First-principles data

r²SCAN+rVV10 predicts that Ag4I3Br (I-42m, #121) has a convex hull distance ΔE_hull of 37 meV per atom, an E_coh per atom of 2.59 eV/atom, a density of 5.56 g/cm^3 and a spin-orbit-corrected formation energy per atom of -0.261 eV/atom.

r²SCAN predicts that KLi3B4O8 (R-3, #148) (300 K) has a median mean free path of heat-carrying phonons of 32 nm, a median vg of heat-carrying phonons of 3.6 km/s and a median relaxation time of heat-carrying phonons of 6.6 ps.

rSCAN gives RbKCu2C4 (P-4m2, #115) a calculated energy gap of 2.03 eV.

r²SCAN+rVV10 with HSE06 band edges predicts that nitrogen at the tellurium position (N_{Te}) in Zn2TeSe (R3m, #160) (in the growth regime where the defect forms most readily) has an energy of formation for net charge 0 with the electron chemical potential at the VBM of 2.13 eV and an energy of formation for net charge -1 with the electron chemical potential at the VBM of 2.20 eV.

HSE06 predicts that hydrogen at an interstitial site complexed with nitrogen at the arsenic position (H_{i}–N_{As}) in cubic gallium arsenide (remark: the host may rearrange around N_As–H_i(-1)) has an E(0/-) - E_VBM of 1.09 eV and an E_CBM - E(0/-) of 0.26 eV.

r²SCAN predicts that Sc4ZnC2Sb (P-6m2, #187) has a D(EF) of 0.37 per eV per atom.

HSE06 predicts that pyrochlore Y2Pt2O7 has an ε_inf of 5.70, a real part of the refractive index of 2.39, a n_max − n_min of 0.000, a sub-gap reflectivity R of 0.168 and an electronic polarizability of 19.2 Å³ per formula unit.

r²SCAN+rVV10 gives Ca3P2 (Ia-3) a shortest Ca–P bond length of 2.84 Å.

r²SCAN predicts that CaMgSe2 (R-3m) has a root mean square atomic displacement (Ca, ∥ c, 298 K) of 0.099 Å, a √⟨u_⊥c²⟩ of Ca at 298 K of 0.094 Å, a root mean square atomic displacement (Mg, ∥ c, 298 K) of 0.109 Å, a √⟨u_⊥c²⟩ of Mg at 298 K of 0.111 Å, a root mean square atomic displacement (Se, ∥ c, 298 K) of 0.088 Å and a √⟨u_⊥c²⟩ of Se at 298 K of 0.089 Å.

r²SCAN with HSE06 band edges gives B vacancy in KB21H18 (C2) (site 4c at 0.24 0.19 0.37, in equilibrium with the phases into which the crystal would decompose) an energy of formation for net charge +1 with the electron chemical potential at the VBM of 0.63 eV, an energy of formation for net charge 0 with the electron chemical potential at the VBM of 1.64 eV and an energy of formation for net charge -1 with the electron chemical potential at the VBM of 4.45 eV.

HSE06 gives Sr2YScAu4Zn4 (C2/m, #12) a volume of 22.7 Å^3/atom.

r²SCAN + spin-orbit coupling predicts that Ti3Mn2Rh (P4/mmm, #123) has an anisotropy constant K of -0.028 MJ/m³ and a spin-only saturation magnetization μ₀M_s of 0.09 T.

r²SCAN gives Cr5Te2Se6 (C2/m, #12) a DOS at EF with SOC of 0.31 per eV per atom.

r²SCAN predicts that Ag2PdF7 (C2/c, #15) has a 300 K effective density of valence-band states NV of 3.6e+20 cm⁻³, an energy separation to the next valence band of the same spin of 0.00 eV and an energy distance to the opposite-spin VBM of 0.12 eV.

r²SCAN+U+rVV10 gives NiCoSnO5 (P-1, #2) a volume of 10.0 Å^3/atom.

r²SCAN+rVV10 gives Ba2CrS3 (Pnma, #62) (300 K) a frequency ω at which the normalized cumulative κL reaches 50% of 40 1/cm and a frequency ω at which the normalized cumulative κL reaches 90% of 113 1/cm.

r²SCAN gives Ba2MgCu3As4 (P-4m2, #115) a mean Ba Bader volume of 24.9 Å^3, a mean Mg Bader volume of 6.5 Å^3, a mean Cu Bader volume of 15.2 Å^3 and a mean As Bader volume of 26.9 Å^3.

HSE06 gives Nb3CrAl2B2 (P3m1, #156) a DOS within ~0.2 eV of EF of 0.359 states/eV per atom.

HSE06 gives praseodymium at the barium position (Pr_{Ba}) in BaNiO2 (Cmcm, #63) (remark: 4f levels left out) an E(+/0) - E_VBM of 2.09 eV and an E_CBM - E(+/0) of 0.59 eV.

r²SCAN predicts that lithium at the silver position (Li_{Ag}) in ScPt2Ag (I4/mmm, #139) (substitution level 1/8) has a DOS within ~0.4 eV of EF of 0.331 states/eV per atom.

r²SCAN gives LiZr4N5 (I4/m, #87) a calculated energy gap of 0.00 eV.

r²SCAN predicts that Y3Au4Sn4 (Immm, #71) has a D(EF) of 0.19 per eV per atom.

vdW-DF-cx gives MgBiS2I (C2/m, #12) a volume of 25.1 Å^3/atom.

r²SCAN gives Rh2AgSi (P4/mmm, #123) a worst-axis resistivity scaling figure of merit ρ0 × λ of 16.3 ×10⁻¹⁶ Ω m².